Computed values

crystal, symmetry, system, functional, frequency ω at which the normalized cumulative κL of 100 nm grains reaches 50% [cm⁻¹], frequency ω at which the normalized cumulative κL of 100 nm grains reaches 90% [cm⁻¹]
Ba4TeS3, Cmmm, at 600 K, r2SCAN+rVV10, 42, 96
Ca1 La2 Te4, #122, T = 300 K, r2SCAN+rVV10, 43, 110
SrCo2O4, P21/m, at 300 K, r2SCAN+U, 151, 349
SrB2O4, P21/c, at 300 K, r2SCAN, 109, 517